Simulation summary

Within r²SCAN+rVV10, La6Bi2SbSe3 [#12] is found to have a shear modulus of 35.0 GPa, a Young's modulus of 88.6 GPa, a Poisson ratio of 0.27, a density of 6.99 g/cm³, a hydrostatic bulk modulus of 63.7 GPa and a universal anisotropy index of 1.9.